## MgHgZn2Se4 in P-4m2, No. 115
r²SCAN results
volume: 25.2 Å³/atom

## CGe3Si in Imm2, No. 44
r2SCAN+rVV10 results
volume: 17.4 Å³/atom

## NbRuIn2Sn3 in Cmce, No. 64
r²SCAN results
volume: 22.6 Å³/atom

## Ac4AsTe3 in Cmmm, No. 65
r2SCAN+rVV10 results
volume: 36.2 Å³/atom

## michenerite (PdBiTe)
r²SCAN results
volume: 25.3 Å³/atom

## HfZr2TiCu2 in P4mm, No. 99
r²SCAN results
volume: 18.0 Å³/atom

## Na4CuI5 in R-3m, No. 166
r²SCAN results
volume: 31.1 Å³/atom

## AuAsO4 in C2/c
r²SCAN results
volume: 15.3 Å³/atom